Calculated properties

[PBE] MgCdZn2O4 in Amm2: unit cell volume = 224.4 Å³, number of formula units Z = 2
[r²SCAN] Sn6Fe4Mn2Zr in Cmmm, #65: volume of the unit cell = 455.5 Å³, number of formula units Z = 2, volume per atom = 17.52 Å³
[PBEsol] Ag2Sb2MnTe6 in C2/m: unit cell volume = 598.2 Å³, number of atoms in the cell = 22
[MS-B86bl] cubic Laves phase Cr2Ti: unit cell volume = 315.1 Å³, number of atoms in the cell = 24